compound, symmetry, case, method, result
Mn₃GaC, Pm3̄m, -, "PBEsol+DMFT at 600 K with a fixed double counting, paramagnetic", "band gap of the paramagnetic state from DMFT 0.0 eV; largest single-axis instantaneous local moment from dynamical mean-field theory 2.99 μB; maximum persistent local moment μ_loc (one Cartesian component, paramagnetic DMFT) 2.51 μB"
V₂Cu₃Sb₄, P6₃/mmc, -, "PBEsol+DMFT at 600 K with a fixed double counting, paramagnetic", band gap of the paramagnetic state from DMFT 0.0 eV; m*/m_band (DMFT) 1.40; Sommerfeld coefficient γ per formula unit from DMFT 16.5 mJ/(mol K²); equal-time local moment from DMFT 2.013 μB; DMFT local moment m_loc on long timescales 0.52 μB
Co₇Al, Im3̄m, "double counting: fixed, bands: r2scan, kelvin: 600", "r²SCAN+DMFT at 600 K with a fixed double counting, paramagnetic", "band gap of the paramagnetic state from DMFT 0.0 eV; maximum persistent local moment μ_loc (one Cartesian component, paramagnetic DMFT) 0.97 μB; largest single-axis instantaneous local moment from dynamical mean-field theory 1.64 μB"